EuBi(BO3)2 (space group R-3) by r²SCAN+rVV10 → density ρ 6.24 g/cm³, energy above the convex hull of competing phases 52 meV atom⁻¹, E_coh 5.98 eV per atom
kotoite-type Ni₃(BO₃)₂ by DFT-r2SCAN → density ρ 4.90 g/cm³, energy above the convex hull of competing phases -9 meV atom⁻¹, E_coh 5.76 eV per atom
rhombohedral AlTeBr₃Cl₄ (space group R3, no. 146) by r²SCAN+D4 → density ρ 3.08 g/cm³
Na (space group Im-3m) by DFT-PBEsol → density ρ 1.051 g/cm³ [lab value: density = 970 kg/m³ (at STP)]
Cr2ReO6 (space group P-31m) by DFT-r2SCAN → density ρ 7.25 g/cm³, E_coh 5.59 eV per atom, D(EF) 0.226 per eV per atom
orthorhombic CsCaAcTe₃ (space group Cmcm, no. 63) by DFT-r2SCAN → density ρ 4.67 g/cm³, energy above the convex hull of competing phases 152 meV atom⁻¹, E_coh 3.87 eV per atom
monoclinic NbOI₂ (space group C2, no. 5) by r²SCAN+rVV10 → density ρ 5.55 g/cm³, energy above the convex hull of competing phases -34 meV atom⁻¹, E_coh 4.60 eV per atom
monoclinic Li₄Sr₃Si₂N₆ (space group C2/m, no. 12) by r²SCAN+rVV10 → density ρ 3.81 g/cm³, energy above the convex hull of competing phases 73 meV atom⁻¹, E_coh 4.43 eV per atom